* EuMg2Sb2 [P-3m1]: r2SCAN+rVV10 electron effective mass m_n* (density of states) 1.4 mₑ, effective conduction band density of states (300 K) 4.1e+19 per cm³, energy separation to the next conduction band of the same spin 0.29 eV, effective hole mass 2.7 mₑ, m*_DOS,h 3.5 mₑ, effective density of states in the valence band at 300 K 1.7e+20 per cm³
* CuH4P2O6 [P21/c]: r²SCAN electron effective mass m_n* (density of states) 17 mₑ, effective conduction band density of states (300 K) 1.8e+21 per cm³, energy separation to the next conduction band of the same spin 0.00 eV, effective hole mass 5.6 mₑ, m*_DOS,h 5.2 mₑ, effective density of states in the valence band at 300 K 3e+20 per cm³
* Cu2SiTe3 [Fdd2]: r2SCAN+rVV10 electron effective mass m_n* (density of states) 0.70 mₑ, effective conduction band density of states (300 K) 1.5e+19 per cm³, ΔE to next CB 0.00 eV, effective hole mass 0.40 mₑ, m*_DOS,h 0.44 mₑ, effective density of states in the valence band at 300 K 7.3e+18 per cm³
* pyrite-type MnSe2: r²SCAN electron effective mass m_n* (density of states) 4.8 mₑ, effective conduction band density of states (300 K) 2.7e+20 per cm³, energy separation to the next conduction band of the same spin 0.00 eV, effective hole mass 0.74 mₑ, m*_DOS,h 0.85 mₑ, effective density of states in the valence band at 300 K 2e+19 per cm³
* Ca2ZnAsN [P21/m]: r²SCAN electron effective mass m_n* (density of states) 2.6 mₑ, effective conduction band density of states (300 K) 1e+20 per cm³, ΔE to next CB 0.00 eV, effective hole mass 0.28 mₑ, m*_DOS,h 0.53 mₑ, effective density of states in the valence band at 300 K 9.7e+18 per cm³
* Fr5AuO2Te [P4/mmm]: r2SCAN+rVV10 electron effective mass m_n* (density of states) 0.48 mₑ, effective conduction band density of states (300 K) 8.4e+18 per cm³, ΔE to next CB 1.21 eV, effective hole mass 2.1 mₑ, m*_DOS,h 7.9 mₑ, effective density of states in the valence band at 300 K 5.5e+20 per cm³
* Tl2SnCl4F2 [C2/m]: r2SCAN+rVV10 electron effective mass m_n* (density of states) 0.86 mₑ, effective conduction band density of states (300 K) 2e+19 per cm³, ΔE to next CB 2.48 eV, effective hole mass 0.84 mₑ, m*_DOS,h 0.84 mₑ, effective density of states in the valence band at 300 K 1.9e+19 per cm³
* NaCaGeBr5 [C2/c]: r2SCAN+rVV10 electron effective mass m_n* (density of states) 2.5 mₑ, effective conduction band density of states (300 K) 9.8e+19 per cm³, ΔE to next CB 0.05 eV, effective hole mass 1.2 mₑ, m*_DOS,h 4.5 mₑ, effective density of states in the valence band at 300 K 2.4e+20 per cm³